Computed values

compound & space group & case & functional & remark & result \\
\hline
LiScSe2 & P3m1 & - & LDA & - & electron effective mass 0.81 electron masses \\
VI2 & R-3m & - & r2SCAN+U+rVV10 shifted to the HSE06 gap & - & onset of direct absorption at 1 per μm 3.75 eV; calculated onset above band gap 0.08 eV; onset of direct absorption at 10 per μm 3.97 eV; direct absorption at 589 nm 0.00 per μm; efficiency of an ideal solar cell 0.5 μm thick by direct absorption 0.4 % \\
Bi4 Ca2 Hf1 Sc1 & P2/m & - & r2SCAN+rVV10 & - & resistivity times mean free path along worst axis 72.6 ×10⁻¹⁶ Ω m² \\
langasite-type barium niobium gallium silicate & - & at 600 K & r2SCAN & - & frequency below which heat is carried in 100 nm grains (50%) 50 cm-1; frequency below which heat is carried in 100 nm grains (90%) 227 cm-1 \\
C12H6F2N2O4Zn & Fdd2 & - & r2SCAN+rVV10 shifted to the HSE06 gap & - & refractive index at 589 nm (along a) 1.76; refractive index at 589 nm (along b) 1.85; refractive index at 589 nm (along c) 1.63 \\
monoclinic MoO2(010)/hexagonal LiO(0001) interface & - & - & r2SCAN+rVV10 with HSE06 band edges & this method failed a lab check: a barrier's change between two metals on one substrate & electron barrier 3.26 eV; hole barrier 1.10 eV \\
In4 Sc3 Y2 & Pnma & - & r2SCAN & - & states at the Fermi level per eV per atom of its element (Y 4d) 0.79; states at the Fermi level per eV per atom of its element (Sc 3d) 0.87; states at the Fermi level per eV per atom of its element (In 5s) 0.011; states at the Fermi level per eV per atom of its element (In 5p) 0.48 \\
Cu1 In1 Pt2 & Fm-3m & - & HSE06 & - & lowest optical phonon at the zone centre (negative if imaginary) 91.92 cm⁻¹ \\
Ge2 Rh1 Sc2 & C2/m & - & r2SCAN & - & colour CIELAB (L*) 74; colour CIELAB (a*) 0.00; colour CIELAB (b*) 2; colour CIELAB (C*) 2 \\
Cs1 I6 In2 Pu1 & P1 & - & r2SCAN+U & - & volume 50.6 Å³ per atom \\
Cu1 Hf1 In1 S4 & Imma & Hf on the In site & HSE06 & further charges may be stable & transition level above valence band (+1/0) 1.29 eV; transition level below conduction band (+1/0) 0.01 eV \\
SrN (strontium mononitride) & C2/m & - & r2SCAN & - & gap slope with pressure 26.6 meV/GPa; calculated gap slope with log volume -1.08 eV; calculated least direct gap slope with log volume -0.45 eV; log moment slope with log volume 0.07; hydrostatic bulk modulus 40.7 GPa \\
Ge3 Mg5 & I4/mcm & - & r2SCAN & - & states at the Fermi level 0.33 per eV per atom \\
Ga3BP3Sb & Amm2 & - & PBEsol & - & volume 19.5 Å³ per atom \\
Ga1 Ir1 Ni1 & P3m1 & - & r2SCAN & - & shear modulus 51.9 GPa; Young's modulus 145 GPa; Poisson ratio 0.40; density 13.8 g/cm³; hydrostatic bulk modulus 232 GPa; universal anisotropy index 11 \\
(110)-oriented Mg1 Te4 Zn3 surface & P-43m & - & r2SCAN+rVV10 & - & surface energy 0.44 J/m² \\
Al1 Ga2 In1 Sb4 & P-42m & - & MACE-MPA-0 (machine-learned potential) & - & volume 31.3 Å³ per atom \\
Fe1 Si1 Sm1 & P4/nmm & - & r2SCAN & - & field gradient Vzz (Fe) -0.75 ×10²¹ V/m²; field gradient's asymmetry (Fe) 0.33; field gradient Vzz (Si) 0.78 ×10²¹ V/m²; field gradient's asymmetry (Si) 0.27 \\
C2H6NI2 & P-1 & - & r2SCAN+rVV10 shifted to the HSE06 gap & - & refractive index at 589 nm (at 54° from b) 1.80; refractive index at 589 nm (at 32° from c) 1.82; refractive index at 589 nm (at 43° from a) 3.47 \\
(110)-oriented As1 Sc4 Te3 surface & Cmmm & terminated by a half layer of Te over 2 Sc & r2SCAN & - & surface energy 0.84 J/m² \\
Li2O2 (dilithium peroxide) & Immm & - & r2SCAN & - & electron mass (along b) 0.31 m_e; electron mass (along a) 1.9 m_e; electron mass (along c) 5.5 m_e \\
Ga3 Ir2 La2 & C2/m & 193Ir Mössbauer spectroscopy & r2SCAN & - & isomer shift against Ir metal (Ir) 0.69 mm/s \\
Pt1 S6 Te2 & C2/m & - & HSE06+D3 & - & mean distance from Te to its 5 nearest neighbours 2.572 Å \\
γ-MoC & P-6m2 & - & r2SCAN & - & superconducting temperature at other mu star (0.10) 0.00 K; superconducting temperature at other mu star (0.16) 0.00 K \\
BaTi2O5 (BT2) & Pnma & - & HSE06 & - & formation energy -3.25 eV per atom \\
La6Ag5Sn & Immm & - & r2SCAN & - & interband ε2 (3 eV) 9.9; interband ε2 (5 eV) 6.5 \\
MoO3-II & P21/m & interstitial H & HSE06 & - & transition level above valence band (+1/0) 2.41 eV; transition level below conduction band (+1/0) 1.14 eV; transition level above valence band (0/-1) 3.03 eV; transition level below conduction band (0/-1) 0.52 eV \\
Cu1 Ni1 Pd6 & C2/m & - & r2SCAN & - & volume 14.2 Å³ per atom \\
Sb2S3 & C2/m & holes & HSE06 with spin–orbit coupling & - & Seebeck coefficient at 900 K (doping 1e+18 per cm³) 689 μV/K; Seebeck coefficient at 900 K (doping 1e+19 per cm³) 492 μV/K; Seebeck coefficient at 900 K (doping 1e+20 per cm³) 297 μV/K; Seebeck coefficient at 900 K (doping 1e+21 per cm³) 127 μV/K \\
La3Au2As4 & C2/m & - & r2SCAN+rVV10 & - & resistivity times mean free path along worst axis 68.6 ×10⁻¹⁶ Ω m² \\
AuInSn & P42/mmc & - & r2SCAN & - & states at the Fermi level per eV per atom of its element (Au 5d) 0.091; states at the Fermi level per eV per atom of its element (In 5s) 0.11; states at the Fermi level per eV per atom of its element (In 5p) 0.31; states at the Fermi level per eV per atom of its element (Sn 5s) 0.10; states at the Fermi level per eV per atom of its element (Sn 5p) 0.34 \\
VPtSe4 & C2/m & - & rVV10 & - & volume 21.8 Å³ per atom \\